crystal & symmetry & system & method & remark & result \\
\hline
W3Mo9Ge4 & Pm & - & r2SCAN & - & mean Bader basin volume (W) 16.0 Å³; mean Bader basin volume (Mo) 14.8 Å³; mean Bader basin volume (Ge) 15.1 Å³ \\
iron(110) (Im-3m)/silica(110) (I-42d) & - & - & r2SCAN+rVV10 with HSE06 band edges & this method failed a lab check: a barrier's change between two metals on one substrate & electron barrier 3.20 eV; hole barrier 4.63 eV \\
CaMg$_2$BiAs & P3m1 & - & r2SCAN+rVV10 & - & field gradient Vzz (Ca) 0.013 ×10²¹ V/m²; field gradient's asymmetry (Ca) 0.00; quadrupole coupling size (Ca) 0.013 MHz; highest NQR line (Ca) 0.003 MHz; field gradient Vzz (Bi) 18.3 ×10²¹ V/m²; field gradient's asymmetry (Bi) 0.00 \\
Rb$_4$SiTe$_4$ & P4$_2$/nmc & - & r2SCAN+rVV10 & - & band centre from the valence band top (filled shells, Te 5p) -1.08 eV \\
ScPt$_2$In$_7$ & I4/mmm & - & r2SCAN & - & mean Bader charge (Sc) 1.38 e; mean Bader charge (Pt) -1.30 e; mean Bader charge (In) 0.17 e \\
SiKMgO$_x$ glass (Si:K:Mg = 55:23:22) & - & - & r2SCAN with HSE06's shift & a learned potential made the glass & calculated Tauc gap 5.718 eV; refractive index at 633 nm 1.511 \\
KPdF$_3$ & Pm-3m & - & r2SCAN & - & electron density of states mass 3.8 m_e; effective density of conduction states at 300 K 1.9e+20 per cm³; distance to the next conduction band of its spin 0.78 eV; hole mass 0.92 m_e; hole density of states mass 9.5 m_e; effective density of valence states at 300 K 7.3e+20 per cm³ \\
Ba$_3$PbBr$_8$ & I4/mmm & - & r2SCAN+rVV10 shifted to the HSE06 gap & - & refractive index at long wavelengths 1.91; electronic permittivity 3.64; refractive index at 589 nm 1.96; birefringence at long wavelengths 0.001; birefringence at 589 nm 0.002; Abbe number 24 \\
Sr$_3$AuSn$_3$ & C2/m & - & r2SCAN & - & plasma frequency 2.38 eV; rms Fermi velocity 4.94 ×10⁵ m/s; resistivity times mean free path 45.1 ×10⁻¹⁶ Ω m²; lowest plasma frequency 1.57 eV; highest plasma frequency 3.24 eV; resistivity times mean free path along best axis 26.9 ×10⁻¹⁶ Ω m² \\
NiRh$_2$Pd & P4/mmm & - & r2SCAN & - & interband ε2 (3 eV) 12; interband ε2 (5 eV) 4.2 \\
Na2Bi2O2SSe & P4mm & -0.75% uniaxial strain along [001] & r2SCAN+D4 & - & lowest optical phonon at the zone centre (negative if imaginary) -35.58 cm⁻¹; mean electronic relative permittivity 7.234; long-wavelength refractive index (mean over directions) 2.689 \\
C$_{14}$H$_{21}$BrO$_3$ & P2$_1$ & - & r2SCAN+rVV10 & - & energy above hull 213 meV/atom; cohesive energy 4.46 eV/atom; density 1.72 g/cm³ \\
PdAg & P6$_3$/mmc & (20-23) surface & r2SCAN & - & surface energy 1.3 J/m² \\
CaCr(PO$_4$)$_2$ & P-3 & - & r2SCAN+U & - & electrons per atom (filled shells, Cr 3d) 3.9; band centre from the valence band top (filled shells, Cr 3d) -3.26 eV; electrons per atom (filled shells, P 3p) 1.0; band centre from the valence band top (filled shells, P 3p) -5.26 eV; electrons per atom (filled shells, O 2p) 5.0; band centre from the valence band top (filled shells, O 2p) -3.05 eV \\
spinel LiCr$_2$O$_4$ & - & - & r2SCAN+U & - & energy of formation -2.3 eV per atom \\
HfTi$_2$AlC$_4$ & Pmmm & - & LDA & - & density of states within about 0.2 eV of the Fermi level 0.373 states/eV per atom \\
Hf$_2$FeSi$_2$ & P4/mbm & - & r2SCAN & - & reflectance (450 nm) 44 %; reflectance (550 nm) 47 %; reflectance (633 nm) 49 %; reflectance (650 nm) 49 % \\
Cu$_3$S$_2$ & R32 & - & HSE06 & doubtful: the average over energy may be far from the value at the Fermi level itself, and can even change the other way & density of states within about 0.2 eV of the Fermi level 0.820 states/eV per atom \\
KPrO$_2$(0001) (R-3m)/molybdenum diselenide (0001) (P6$_3$/mmc) interface & - & - & r2SCAN+rVV10 & - & work of separation 0.247 J/m²; shortest distance across 3.28 Å; interface dipole -2.09 eV \\
interface between antimony(0001) and scandium oxide (110) & - & - & r2SCAN+rVV10 & - & spacing 2.22 Å \\
Mg$_4$PdSb & C2/c & - & r2SCAN & - & field gradient Vzz (Pd) -11.3 ×10²¹ V/m²; field gradient's asymmetry (Pd) 0.23; quadrupole coupling size (Pd) 180 MHz; highest NQR line (Pd) 53.5 MHz; field gradient Vzz (Sb) 8.31 ×10²¹ V/m²; field gradient's asymmetry (Sb) 0.74 \\
Ba$_4$Cu$_3$Ag$_3$ & P2/m & 1/1 SL & PBEsol & - & density of states within about 0.4 eV of the Fermi level 0.522 states/eV per atom \\
BaW$_2$TeO$_9$ & P2$_1$ & - & r2SCAN shifted to the HSE06 gap & - & refractive index at long wavelengths 2.10; electronic permittivity 4.41; refractive index at 589 nm 2.16; birefringence at long wavelengths 0.077; birefringence at 589 nm 0.089; Abbe number 27 \\
Cu$_3$Zn$_7$ & C2/m & - & r2SCAN & metallic, and in good metals electrons carry most of the heat & bulk over shear modulus 3.07; longitudinal sound speed 4.55 km/s; transverse sound speed 2.17 km/s; mean sound speed 2.44 km/s; Debye temperature 309 K; minimum lattice thermal conductivity 0.90 W/(m K) \\
TbZn3 & Pnma & - & r2SCAN & - & elastic constant (C11) 108 GPa; elastic constant (C12) 60.3 GPa; elastic constant (C13) 64.0 GPa; elastic constant (C22) 150 GPa; elastic constant (C23) 44.0 GPa; elastic constant (C33) 136 GPa \\
Ti$_3$Zn$_2$Ga & C2/m & Si dopant on a Ga site (Si$_\text{Ga}$), sublattice concentration 1/6 & r2SCAN & - & lattice constant a 3.992 Å; lattice constant b 11.97 Å; lattice constant c 3.817 Å; mean distance from the doped site to its 12 nearest neighbours 2.771 Å; change in volume per atom -0.445 % \\
ordered ZnGe$_{0.5}$Sn$_{1.5}$O$_3$ & Cm & - & HLE16 & - & mean electron mass 0.69 electron masses \\
CaPd$_5$Si$_2$ & Immm & - & r2SCAN & - & states at the Fermi level per eV per atom of its element (Ca 3d) 0.27; states at the Fermi level per eV per atom of its element (Pd 4d) 0.24; states at the Fermi level per eV per atom of its element (Si 3p) 0.48 \\
Y$_5$Mg$_4$Cu & P4/mmm & - & r2SCAN & - & resistivity times mean free path along worst axis 19.2 ×10⁻¹⁶ Ω m²; spin polarisation of current -7 % \\
MnGeSe$_3$ & R-3 & - & r2SCAN+rVV10 & - & layer net moment 4 μB per formula unit; layer thickness between outermost nuclei 3.35 Å; layer strain when freed -0.3 %; layer spacing in the crystal 6.46 Å; shortest contact between layers 3.74 Å \\
orthorhombic Sr$_2$ScGaO$_5$ & - & Ni dopant on a Sc site (Ni$_\text{Sc}$), growth conditions most conducive to defect formation & r2SCAN with HSE06 band edges & - & formation energy with Fermi level at valence band top (charge +1) -0.69 eV; formation energy with Fermi level at valence band top (charge 0) 0.14 eV; formation energy with Fermi level at valence band top (charge -1) 2.23 eV \\
Mg(O$_2$)F$_2$ & C2/m & - & r2SCAN+rVV10 & - & electron mass within layers 3.3 m_e; electron density of states mass 7.6 m_e; effective density of conduction states at 300 K 5.2e+20 per cm³; distance to the next conduction band of its spin 0.40 eV; hole mass 7.7 m_e; hole mass within layers 5.1 m_e \\